{"compound": "LaCoN3", "space_group": "C2/m", "method": "r2SCAN", "magnetic moment per atom [μB/atom]": 0.00}
{"compound": "AuCu3-type ScGa3", "method": "PBE", "E_form [eV atom⁻¹]": -0.50}
{"compound": "Y2PoS", "space_group": "R-3m", "method": "PBEsol", "phonon-limited resistivity along the most conductive direction at 300 K [μΩ·cm]": 43.07, "ratio of the largest to the smallest principal resistivity": 4.57, "electron-phonon resistivity at 77 K in the Ziman approximation [μΩ·cm]": 9.87, "phonon-limited temperature coefficient of resistivity α (300 K) [% per K]": 0.36, "τ_Drude(300 K) [fs]": 32.9, "unscreened plasma energy ħω_p calculated with the PBEsol functional [eV]": 1.60}
{"compound": "Cu: the Cu(100) surface with 1 Cu, 1 O and 1 H added, structure 47287d", "method": "r2SCAN", "E_rel (start = 0) [eV]": -0.21}
{"compound": "LaNi4Si", "space_group": "Cmmm", "system": "double counting: fixed, kelvin: 600", "method": "PBEsol+DMFT at 600 K with a fixed double counting", "share of the density of states projected onto magnetic ions at the poorer gap edge in dynamical mean-field theory (0 if there is no gap or a wide band sets it) [%]": 0.0}
{"compound": "ordered Mg1.5Hg1.5Ag6Ga", "space_group": "R32", "method": "PBEsol", "ρ_calc [g/cm3]": 9.90, "electronic density of states at the Fermi level N(EF) [per eV per atom]": 0.23}
{"compound": "Ni2CrOsO6", "space_group": "R3", "method": "r2SCAN+U", "E_form [eV atom⁻¹]": -1.48}
{"compound": "Hf2Ti2AlN3", "space_group": "P-3m1", "system": "+1.5% biaxial (0001) strain at constant perpendicular cell length", "method": "PW91", "density of states within about 0.4 eV of the Fermi energy [states/eV per atom]": 0.315}
{"compound": "HgZn2F6", "space_group": "P-31m", "method": "r2SCAN, with polar phonons by Feynman's polaron", "electron large-polaron effective mass [m_0]": 0.917}
{"compound": "Ti2SO3", "space_group": "Amm2", "method": "PBEsol", "computed VBM–CBM gap [eV]": 0.00}
{"compound": "In4P3As", "space_group": "I-42m", "method": "PET-OMAD-S (machine-learned potential)", "remark": "without LO-TO splitting", "ω_max(Γ) [cm-1]": 327}
{"compound": "LuThPd2", "space_group": "Pmc21", "method": "r2SCAN", "ρ_calc [g/cm3]": 11.35, "decomposition energy (negative if stable) [meV/atom]": -6, "cohesive energy per atom [eV atom⁻¹]": 5.48, "electronic density of states at the Fermi level N(EF) [per eV per atom]": 0.87}
{"compound": "BAsO3", "space_group": "Cc", "method": "r2SCAN", "volume [A^3/atom]": 13.9}
{"compound": "Na2O", "space_group": "Fm-3m", "system": "at 7.5 GPa", "method": "GW (G₀W₀@PBE)", "computed VBM–CBM gap [eV]": 4.50}
{"compound": "BeZn2S3", "space_group": "P3m1", "system": "under biaxial strain of +3% in the (10-10) plane", "method": "PBEsol", "minimum optical phonon frequency ω_min at the Γ point (imaginary modes negative) [cm-1]": 69.09, "mean κ_lat (T = 300 K) [W m⁻¹ K⁻¹]": 15.45, "κL perpendicular to c at 300 K [W m⁻¹ K⁻¹]": 16.30, "phonon thermal conductivity along the c-axis at 300 K [W m⁻¹ K⁻¹]": 13.75, "orientation-averaged phonon thermal conductivity at 300 K for isotopically pure material [W m⁻¹ K⁻¹]": 16.25}
{"compound": "BaAl2", "space_group": "Fd-3m", "method": "r2SCAN", "volume [A^3/atom]": 25.6}